First-principles data

r²SCAN+rVV10 run on C3H10I3NO3Pb [C2, No. 5] finished: modulus of elasticity in shear = 4.8 GPa, Young's modulus of elasticity = 13.1 GPa, Poisson ratio = 0.36, D_calc = 3.62 g/cc, bulk modulus B = 14.4 GPa, universal anisotropy = 2.9
r²SCAN+U+rVV10 shifted to the HSE06 gap run on Br8 La1 Mn1 Tl2 [P-1, No. 2] finished: long-wavelength index of refraction = 2.36, ε_inf = 5.59, refractive index at a wavelength of 589 nm = 1.97, zero-frequency electronic birefringence Δn(0) = 0.469, refractive-index anisotropy at 589 nm = 0.131, photon energy hν at the 1 per micron onset of direct absorption = 0.99 eV
r²SCAN+rVV10 run on LiHfPtTl [F-43m] finished: modulus of elasticity in shear = 60 GPa, Young's modulus of elasticity = 157 GPa
DFT (r2SCAN) run on Ca1 O8 Sc4 Sr1 [F-43m, No. 216], biaxially strained by +0.75% in the (110) plane finished: lowest zone-centre optic mode frequency (negative when imaginary) = 153.2 cm⁻¹
DFT (r2SCAN) run on Ca1 Cu2 F8 Pb1 [I-4, No. 82] finished: magnitude of the Cu spin magnetic moment with spin-orbit coupling = 0.76 μ_B
DFT (r2SCAN) run on ilmenite-type ZnGeO3 [R-3, No. 148], biaxially strained by -1.2% in the (0001) plane finished: lowest zone-centre optic mode frequency (negative when imaginary) = 136.2 cm⁻¹, mean electronic dielectric constant ε_∞ = 3.958, long-wavelength refractive index n_∞ averaged over polarisation directions = 1.990, optical anisotropy Δn (n_e − n_o) = -0.024
vdW-DF-cx run on C5 Sn3 [P-43m, No. 215] finished: density of states within about 0.2 eV of the Fermi energy = 0.225 states/eV per atom
r²SCAN+rVV10 run on SiO2 (101) [P41212]/1L HfSe2 interface, which rearranged (remark: this method missed its lab check) finished: out-of-plane static dielectric constant of the film material (bulk value) = 4.01, electronic contribution to the film material's bulk dielectric constant along the normal = 2.25
DFT (r2SCAN) run on In1 N1 Zr3 [C2/m, No. 12] finished: incompressibility = 128 GPa
DFT (r2SCAN) run on lisiguangite (BiCuPtS3) finished: elastic stiffness C44 = 19.9 GPa, elastic stiffness C55 = 39.6 GPa, elastic stiffness C66 = 41.6 GPa
DFT (r2SCAN) run on Fe1 Sn4 Y2 [Amm2, No. 38] finished: calculated VBM–CBM gap = 0.00 eV
r²SCAN+U run on F6 Mg1 Mn1 V1 [P42nm, No. 102], T = 300 K finished: lattice thermal conductivity = 7.9 W/m-K, monoisotopic lattice thermal conductivity = 7.9 W/m-K, phonon thermal conductivity for a grain size of 100 nm = 5.9 W/m-K, thermal diffusivity of the lattice = 2.7 mm²/s, isochoric heat capacity per unit volume = 2.87 MJ/(m³ K), heat-capacity-weighted anharmonic linewidth-to-frequency ratio in percent = 1.8